First-principles data

Formula & Space group & Case & Functional & Remark & Seebeck coefficient S at T = 900 K and doping concentration 1e+18 cm⁻³ [uV/K] & Seebeck coefficient S at T = 900 K and doping concentration 1e+19 cm⁻³ [uV/K] & Seebeck coefficient S at T = 900 K and doping concentration 1e+20 cm⁻³ [uV/K] & Seebeck coefficient S at T = 900 K and doping concentration 1e+21 cm⁻³ [uV/K] \\
\hline
Li8CeO6 & R-3 & holes & HSE06 with spin–orbit coupling & - & 847 & 648 & 450 & 252 \\
Hf$_4$Ca$_3$SrO$_{12}$ & Pm & electron transport & r2SCAN with spin–orbit coupling & - & -694 & -496 & -305 & -146 \\
SnInCuS$_4$ & Imma & electron transport & r2SCAN with spin–orbit coupling & The undoped crystal's own electrons and holes change the coefficient by 10 μV/K or more up to 10¹⁸ per cm³ at 600 K and up to 10¹⁹ at 900 K, and the second set's often at heavier doping and lower temperature too. Those values hang on the gap, and on giving electrons and holes the same relaxation time. r2SCAN usually makes a gap too narrow. HSE06 gives these bands a gap of 1.32 eV & -283 & -369 & -232 & -77 \\
low-temperature monoclinic BaBiO3 & P21/c & holes & HSE06 with spin–orbit coupling & - & -41 & 375 & 325 & 129 \\
Ho$_2$O$_2$CN$_2$ & P$\bar{3}$m1 & electron transport & HSE06 & - & -608 & -411 & -222 & -93 \\
gudmundite (FeSbS) & - & valence-band holes & r2SCAN with spin–orbit coupling & The undoped crystal's own electrons and holes change the coefficient by 10 μV/K or more up to 10¹⁸ per cm³ at 600 K and up to 10²⁰ at 900 K, and the second set's often at heavier doping and lower temperature too. Those values, of which some even have their sign reversed, hang on the gap, and on giving electrons and holes the same relaxation time. r2SCAN usually makes a gap too narrow & -108 & 86 & 423 & 255 \\
NaInW2O8 & P2/c & holes & r2SCAN with spin–orbit coupling & - & 836 & 638 & 440 & 244 \\
Sn$_2$Zn$_2$SbP$_3$ & C2 & electron transport & r2SCAN with spin–orbit coupling & The undoped crystal's own electrons and holes change the coefficient by 10 μV/K or more up to 10¹⁸ per cm³ at 900 K, and the second set's often at heavier doping and lower temperature too. Those values hang on the gap, and on giving electrons and holes the same relaxation time. r2SCAN usually makes a gap too narrow. HSE06 gives these bands a gap of 1.00 eV & -413 & -325 & -196 & -112 \\